Q: What does r²SCAN+rVV10 give for (SiO2)0.57(CaO)0.24(BaO)0.19 glass (remark: a learned potential made the glass; this method failed its lab check; its conductivities tend to be low)?
A: The Allen-Feldman thermal conductivity at 300 K is 0.634 W/m-K and the thermal diffusivity coefficient at 300 K is 0.335 mm²/s.

Q: What does r²SCAN+rVV10 give for amorphous Ge25Sn12Te63 (remark: a learned potential made the glass; this method failed its lab check; its conductivities tend to be low)?
A: The Allen-Feldman thermal conductivity at 300 K is 0.150 W/m-K and the thermal diffusivity coefficient at 300 K is 0.123 mm²/s.

Task: estimate the r²SCAN+rVV10 result for amorphous Al67Hf17La16 oxide (remark: a learned potential made the glass; this method failed its lab check; its conductivities tend to be low).
Answer: Allen-Feldman thermal conductivity at 300 K 0.926 W/m-K and thermal diffusivity coefficient at 300 K 0.397 mm²/s